DFT results

Pd$_{21}$Sn$_{2}$P$_{6}$ (space group Fm$\bar{3}$m) by r2SCAN meta-GGA → reflectivity (450 nm) 43 %, reflectivity (550 nm) 53 %, reflectivity (633 nm) 59 %, reflectivity (650 nm) 58 %